DFT results

SrCaIn4O8 (space group R3m) / r2SCAN / isochoric molar heat capacity at 50 K: 52 J/(mol K) / isochoric molar heat capacity at 100 K: 126 J/(mol K) / isochoric molar heat capacity at 200 K: 234 J/(mol K) / isochoric molar heat capacity at 298 K: 286 J/(mol K) / isochoric molar heat capacity at 600 K: 330 J/(mol K) / isochoric molar heat capacity at 1000 K: 342 J/(mol K)
hexagonal CaAgBi (space group P6$_{3}$mc, #186) / r2SCAN+rVV10 / isochoric molar heat capacity at 50 K: 38.4 J/(mol K) / isochoric molar heat capacity at 100 K: 60.6 J/(mol K) / isochoric molar heat capacity at 200 K: 70.8 J/(mol K) / isochoric molar heat capacity at 298 K: 72.9 J/(mol K) / isochoric molar heat capacity at 600 K: 74.4 J/(mol K) / isochoric molar heat capacity at 1000 K: 74.7 J/(mol K)
Ba3MnTi2O9 (space group P63mc) / r2SCAN+U / isochoric molar heat capacity at 50 K: 48 J/(mol K) / isochoric molar heat capacity at 100 K: 128 J/(mol K) / isochoric molar heat capacity at 200 K: 242 J/(mol K) / isochoric molar heat capacity at 298 K: 298 J/(mol K) / isochoric molar heat capacity at 600 K: 351 J/(mol K) / isochoric molar heat capacity at 1000 K: 366 J/(mol K)
cubic antiperovskite MgNi$_{3}$C / r2SCAN / isochoric molar heat capacity at 50 K: 29.0 J/(mol K) / isochoric molar heat capacity at 100 K: 61.5 J/(mol K) / isochoric molar heat capacity at 200 K: 92.0 J/(mol K) / isochoric molar heat capacity at 298 K: 105.5 J/(mol K) / isochoric molar heat capacity at 600 K: 119.0 J/(mol K) / isochoric molar heat capacity at 1000 K: 122.5 J/(mol K)
monoclinic Rb$_{3}$KTl$_{2}$Cl$_{6}$ (space group C2/m, #12) / r2SCAN+rVV10 / isochoric molar heat capacity at 50 K: 172 J/(mol K) / isochoric molar heat capacity at 100 K: 253 J/(mol K) / isochoric molar heat capacity at 200 K: 287 J/(mol K) / isochoric molar heat capacity at 298 K: 293 J/(mol K) / isochoric molar heat capacity at 600 K: 298 J/(mol K) / isochoric molar heat capacity at 1000 K: 299 J/(mol K)
orthorhombic BaAg (space group Pnma, #62) / r2SCAN / isochoric molar heat capacity at 50 K: 36.8 J/(mol K) / isochoric molar heat capacity at 100 K: 46.0 J/(mol K) / isochoric molar heat capacity at 200 K: 48.8 J/(mol K) / isochoric molar heat capacity at 298 K: 49.4 J/(mol K) / isochoric molar heat capacity at 600 K: 49.8 J/(mol K) / isochoric molar heat capacity at 1000 K: 49.8 J/(mol K)
RuLaBa2O6 (space group C2/m, No. 12) / r2SCAN / isochoric molar heat capacity at 50 K: 58 J/(mol K) / isochoric molar heat capacity at 100 K: 116 J/(mol K) / isochoric molar heat capacity at 200 K: 180 J/(mol K) / isochoric molar heat capacity at 298 K: 210 J/(mol K) / isochoric molar heat capacity at 600 K: 238 J/(mol K) / isochoric molar heat capacity at 1000 K: 245 J/(mol K)
ZnV2O2F8 (space group P-1) / r2SCAN+rVV10 / isochoric molar heat capacity at 50 K: 51 J/(mol K) / isochoric molar heat capacity at 100 K: 124 J/(mol K) / isochoric molar heat capacity at 200 K: 212 J/(mol K) / isochoric molar heat capacity at 298 K: 255 J/(mol K) / isochoric molar heat capacity at 600 K: 300 J/(mol K) / isochoric molar heat capacity at 1000 K: 315 J/(mol K)
rhombohedral MgSeO$_{3}$·6H$_{2}$O (space group R3, #146) / r2SCAN+rVV10 / isochoric molar heat capacity at 50 K: 51 J/(mol K) / isochoric molar heat capacity at 100 K: 115 J/(mol K) / isochoric molar heat capacity at 200 K: 209 J/(mol K) / isochoric molar heat capacity at 298 K: 278 J/(mol K) / isochoric molar heat capacity at 600 K: 389 J/(mol K) / isochoric molar heat capacity at 1000 K: 455 J/(mol K)
NiBaO2 (space group Cmcm, No. 63) / r2SCAN+U / isochoric molar heat capacity at 50 K: 20.4 J/(mol K) / isochoric molar heat capacity at 100 K: 40.0 J/(mol K) / isochoric molar heat capacity at 200 K: 66.8 J/(mol K) / isochoric molar heat capacity at 298 K: 81.2 J/(mol K) / isochoric molar heat capacity at 600 K: 94.4 J/(mol K) / isochoric molar heat capacity at 1000 K: 97.6 J/(mol K)
rhombohedral LuNb$_{6}$Cl$_{18}$ (space group R$\bar{3}$, #148) / r2SCAN+rVV10 / isochoric molar heat capacity at 50 K: 140 J/(mol K) / isochoric molar heat capacity at 100 K: 338 J/(mol K) / isochoric molar heat capacity at 200 K: 515 J/(mol K) / isochoric molar heat capacity at 298 K: 570 J/(mol K) / isochoric molar heat capacity at 600 K: 610 J/(mol K) / isochoric molar heat capacity at 1000 K: 618 J/(mol K)
rhombohedral K$_{2}$Ge(IO$_{3}$)$_{6}$ (space group R$\bar{3}$, #148) / r2SCAN / isochoric molar heat capacity at 50 K: 127 J/(mol K) / isochoric molar heat capacity at 100 K: 270 J/(mol K) / isochoric molar heat capacity at 200 K: 435 J/(mol K) / isochoric molar heat capacity at 298 K: 524 J/(mol K) / isochoric molar heat capacity at 600 K: 624 J/(mol K) / isochoric molar heat capacity at 1000 K: 653 J/(mol K)
GaAlS3 (space group Cc) / r2SCAN / isochoric molar heat capacity at 50 K: 24.5 J/(mol K) / isochoric molar heat capacity at 100 K: 55.0 J/(mol K) / isochoric molar heat capacity at 200 K: 92.0 J/(mol K) / isochoric molar heat capacity at 298 K: 107.5 J/(mol K) / isochoric molar heat capacity at 600 K: 120.0 J/(mol K) / isochoric molar heat capacity at 1000 K: 123.0 J/(mol K)
rambergite (MnS) / r2SCAN / isochoric molar heat capacity at 50 K: 13.2 J/(mol K) / isochoric molar heat capacity at 100 K: 26.6 J/(mol K) / isochoric molar heat capacity at 200 K: 40.8 J/(mol K) / isochoric molar heat capacity at 298 K: 45.4 J/(mol K) / isochoric molar heat capacity at 600 K: 48.6 J/(mol K) / isochoric molar heat capacity at 1000 K: 49.4 J/(mol K); vs experimental value: MnS (Fm-3m): heat capacity 50 J/(mol K) (298 K)
rhombohedral CdSnF$_{6}$ (space group R$\bar{3}$, #148) / r2SCAN / isochoric molar heat capacity at 50 K: 45.6 J/(mol K) / isochoric molar heat capacity at 100 K: 93.6 J/(mol K) / isochoric molar heat capacity at 200 K: 145.6 J/(mol K) / isochoric molar heat capacity at 298 K: 168.8 J/(mol K) / isochoric molar heat capacity at 600 K: 190.4 J/(mol K) / isochoric molar heat capacity at 1000 K: 196.0 J/(mol K)
Ag2InGaO4 (space group P-3m1) / r2SCAN / isochoric molar heat capacity at 50 K: 40.8 J/(mol K) / isochoric molar heat capacity at 100 K: 80.8 J/(mol K) / isochoric molar heat capacity at 200 K: 134.4 J/(mol K) / isochoric molar heat capacity at 298 K: 162.4 J/(mol K) / isochoric molar heat capacity at 600 K: 188.8 J/(mol K) / isochoric molar heat capacity at 1000 K: 195.2 J/(mol K)
monoclinic GePN$_{3}$ (space group P2$_{1}$, #4) / r2SCAN / isochoric molar heat capacity at 50 K: 6.0 J/(mol K) / isochoric molar heat capacity at 100 K: 23.0 J/(mol K) / isochoric molar heat capacity at 200 K: 52.5 J/(mol K) / isochoric molar heat capacity at 298 K: 73.5 J/(mol K) / isochoric molar heat capacity at 600 K: 104.5 J/(mol K) / isochoric molar heat capacity at 1000 K: 116.5 J/(mol K)
monoclinic SrScO(AsO$_{4}$) (space group C2/c, #15) / r2SCAN / isochoric molar heat capacity at 50 K: 26.4 J/(mol K) / isochoric molar heat capacity at 100 K: 68.8 J/(mol K) / isochoric molar heat capacity at 200 K: 122.4 J/(mol K) / isochoric molar heat capacity at 298 K: 150.4 J/(mol K) / isochoric molar heat capacity at 600 K: 183.2 J/(mol K) / isochoric molar heat capacity at 1000 K: 192.8 J/(mol K)
cubic BaLu$_{2}$O$_{4}$ (space group Fd$\bar{3}$m, #227) / r2SCAN / isochoric molar heat capacity at 50 K: 35.0 J/(mol K) / isochoric molar heat capacity at 100 K: 74.2 J/(mol K) / isochoric molar heat capacity at 200 K: 124.6 J/(mol K) / isochoric molar heat capacity at 298 K: 147.0 J/(mol K) / isochoric molar heat capacity at 600 K: 166.6 J/(mol K) / isochoric molar heat capacity at 1000 K: 171.5 J/(mol K)
tetragonal GdZnSn$_{2}$ (space group P4/nmm, #129) / r2SCAN / isochoric molar heat capacity at 50 K: 50.8 J/(mol K) / isochoric molar heat capacity at 100 K: 81.6 J/(mol K) / isochoric molar heat capacity at 200 K: 94.8 J/(mol K) / isochoric molar heat capacity at 298 K: 97.2 J/(mol K) / isochoric molar heat capacity at 600 K: 99.2 J/(mol K) / isochoric molar heat capacity at 1000 K: 99.6 J/(mol K)
tetragonal Mg$_{14}$CoFeO$_{16}$ (space group P4/mmm, #123) / r2SCAN+U / isochoric molar heat capacity at 50 K: 19 J/(mol K) / isochoric molar heat capacity at 100 K: 144 J/(mol K) / isochoric molar heat capacity at 200 K: 442 J/(mol K) / isochoric molar heat capacity at 298 K: 598 J/(mol K) / isochoric molar heat capacity at 600 K: 739 J/(mol K) / isochoric molar heat capacity at 1000 K: 778 J/(mol K)
orthorhombic Cs$_{2}$VO(P$_{2}$O$_{7}$) (space group Pnma, #62) / r2SCAN+U / isochoric molar heat capacity at 50 K: 77 J/(mol K) / isochoric molar heat capacity at 100 K: 124 J/(mol K) / isochoric molar heat capacity at 200 K: 186 J/(mol K) / isochoric molar heat capacity at 298 K: 225 J/(mol K) / isochoric molar heat capacity at 600 K: 285 J/(mol K) / isochoric molar heat capacity at 1000 K: 308 J/(mol K)
cubic He (space group Fm$\bar{3}$m, #225) / r2SCAN+rVV10 / isochoric molar heat capacity at 50 K: 24.8 J/(mol K) / isochoric molar heat capacity at 100 K: 24.9 J/(mol K) / isochoric molar heat capacity at 200 K: 24.9 J/(mol K) / isochoric molar heat capacity at 298 K: 24.9 J/(mol K) / isochoric molar heat capacity at 600 K: 24.9 J/(mol K) / isochoric molar heat capacity at 1000 K: 24.9 J/(mol K)
orthorhombic Ca$_{2}$NbN$_{3}$ (space group Cmc2$_{1}$, #36) / r2SCAN / isochoric molar heat capacity at 50 K: 13.8 J/(mol K) / isochoric molar heat capacity at 100 K: 45.6 J/(mol K) / isochoric molar heat capacity at 200 K: 91.2 J/(mol K) / isochoric molar heat capacity at 298 K: 114.6 J/(mol K) / isochoric molar heat capacity at 600 K: 138.6 J/(mol K) / isochoric molar heat capacity at 1000 K: 145.2 J/(mol K)